DFT results

Task: estimate the r2SCAN+U result for FeAgO2 in C2/c, monoclinic.
Answer: centroid of the Ag-projected phonon DOS 121 cm^-1, centroid of the Fe-projected phonon DOS 231 cm^-1 and centroid of the O-projected phonon DOS 413 cm^-1

Task: estimate the r2SCAN meta-GGA result for BeLa3SbS7 in P6_3, hexagonal.
Answer: centroid of the La-projected phonon DOS 100 cm^-1, centroid of the Be-projected phonon DOS 426 cm^-1, centroid of the Sb-projected phonon DOS 126 cm^-1 and centroid of the S-projected phonon DOS 210 cm^-1

Task: estimate the r2SCAN meta-GGA result for ScYN2 in R-3m, rhombohedral.
Answer: centroid of the Y-projected phonon DOS 202 cm^-1, centroid of the Sc-projected phonon DOS 251 cm^-1 and centroid of the N-projected phonon DOS 435 cm^-1

Q: What does r2SCAN meta-GGA give for AlInO2 in R-3m, rhombohedral?
A: The average phonon frequency is 377 cm^-1, the Debye temperature ΘD based on the mean phonon frequency ⟨ω⟩ is 722 K, the largest phonon band gap is 0 cm^-1, the zero-point vibrational energy is 70.0 meV atom⁻¹ and the constant-volume specific heat (Cv, 298 K) is 0.428 J/(g K).

Q: What does r2SCAN meta-GGA give for Al2CuYb in R-3m, rhombohedral?
A: The centroid of the Yb-projected phonon DOS is 88 cm^-1, the centroid of the Cu-projected phonon DOS is 129 cm^-1 and the centroid of the Al-projected phonon DOS is 255 cm^-1.

Q: What does r2SCAN+U give for VZrF6 in Fm-3m, cubic?
A: The centroid of the Zr-projected phonon DOS is 253 cm^-1, the centroid of the V-projected phonon DOS is 273 cm^-1 and the centroid of the F-projected phonon DOS is 277 cm^-1.

Q: What does r2SCAN meta-GGA give for Ti2La2O7 in P2_1, monoclinic?
A: The centroid of the La-projected phonon DOS is 126 cm^-1, the centroid of the Ti-projected phonon DOS is 325 cm^-1 and the centroid of the O-projected phonon DOS is 405 cm^-1.

Q: What does r2SCAN meta-GGA give for MoSc2O6 in P4_2/mnm, tetragonal?
A: The centroid of the Sc-projected phonon DOS is 259 cm^-1, the centroid of the Mo-projected phonon DOS is 250 cm^-1 and the centroid of the O-projected phonon DOS is 430 cm^-1.